Calculated properties

## α-VIr (Cmmm)
r²SCAN results
density of states within about 0.2 eV of the Fermi energy: 0.503 states/eV per atom
mean magnitude of the group velocity on the Fermi surface: 3.087 10⁵ m/s

## rhombohedral Rb₂KIn₃Sb₂ (R3̄m)
r²SCAN results
density of states within about 0.2 eV of the Fermi energy: 0.783 states/eV per atom

## monoclinic TaV₂N(010) surface (C2/m), 6.5-Å-thick slab
TM results
density of states within about 0.2 eV of the Fermi energy: 0.806 states/eV per atom

## trigonal MgYAu₂Cd₂ (P3̄m1), +1.5% (0001) biaxial strain, out-of-plane dimension fixed
r²SCAN results
density of states within about 0.2 eV of the Fermi energy: 0.454 states/eV per atom
E_strained − E_unstrained: 6.674 meV atom⁻¹
average of the two in-plane principal stresses (tension taken as positive): 3.266 GPa

## rhombohedral PdPt (R3̄m)
optB86b-vdW results
density of states within about 0.2 eV of the Fermi energy: 1.916 states/eV per atom
mean magnitude of the group velocity on the Fermi surface: 3.358 10⁵ m/s

## tetragonal Mg₆RhAg(100) surface (I4/mmm), 11.4-Å-thick slab
rev-vdW-DF2 results
density of states within about 0.2 eV of the Fermi energy: 0.413 states/eV per atom

## monoclinic Ag₄Al₃(001) surface (C2/m), 13.0-Å-thick slab
PBEsol results
density of states within about 0.2 eV of the Fermi energy: 0.308 states/eV per atom

## tetragonal GdIr₂Ga₂ (I4/mmm)
AM05+U results
density of states within about 0.2 eV of the Fermi energy: 0.477 states/eV per atom
DOS spin polarization near E_F: -6.70 %
max. atomic spin moment m_s: 6.937 μ_B

## tetragonal Zr₃AgZn₂ (P4mm)
PBEsol+SOC results
density of states within about 0.2 eV of the Fermi energy: 0.695 states/eV per atom

## orthorhombic Nb₅Ag (Cmmm)
TASK results
density of states within about 0.2 eV of the Fermi energy: 0.851 states/eV per atom

## cubic RuNiMgGa (F4̄3m)
HISS results
density of states within about 0.2 eV of the Fermi energy: 0.258 states/eV per atom
mean magnitude of the group velocity on the Fermi surface: 8.691 10⁵ m/s
isotropic shear modulus μ (Hill approximation): 99.58 GPa
VRH Young's modulus: 249.4 GPa
elastic stiffness coefficient c11: 278.0 GPa
elastic stiffness coefficient c12: 112.7 GPa

## rhombohedral LaYS₂ (R3̄m)
r²SCAN results
density of states within about 0.2 eV of the Fermi energy: 0.496 states/eV per atom
mean magnitude of the group velocity on the Fermi surface: 6.442 10⁵ m/s